First-principles data

PBEsol predicts that WNiSi2 (Cm) has a lowest ω_opt(Γ) (< 0 if imaginary) of 132.4 cm^-1.